Simulation summary

Crystal	Space group	Functional	Mean Bader basin volume (Y) [Å³]	Mean Bader basin volume (Cu) [Å³]	Mean Bader basin volume (Ge) [Å³]
Y3Cu4Ge4	Immm	r2SCAN meta-GGA	15.8	16.2	21.8